Calculated properties

DFT-PBEsol predicts that KAgSe in P4/nmm has a unit cell volume (Z = 2) of 150.5 Å³ and a volume per atom of 25.08 Å³.

PET-OMat-S+D3(BJ) (machine-learned potential) gives 2H-SiC in P63mc a unit cell volume (4 atoms) of 41.10 Å³.

r2SCAN+rVV10 gives C12H12N2O2 in C2/c, monoclinic a cell volume (112 atoms) of 964.3 Å³ and a volume per atom of 8.610 Å³.

r2SCAN+rVV10 predicts that C10H28Cl4P4Si in P-1, triclinic has a unit cell volume of 504.3 Å³ and a number of atoms in the cell of 47.

DFT-PBEsol predicts that BaK2S2 in I4/mmm, tetragonal has a conventional cell volume (Z = 2) of 287.6 Å³.

DFT-PBEsol predicts that Ag2B in Pnnm (remark: doubtful: it relaxed to a cell whose proportions differ from the given one's by over 8%) has a unit-cell volume (6 atoms) of 87.05 Å³.

DFT-HSE06 predicts that MnCuGdGe2 in I-4m2, tetragonal has a unit cell volume (Z = 2) of 181.7 Å³ and a volume per atom of 18.17 Å³.

DFT (LDA) predicts that Ni2CoTi2Si4 in P-3m1, trigonal has a volume of the unit cell of 120.2 Å³, a number of formula units Z of 1 and a volume per atom of 13.36 Å³.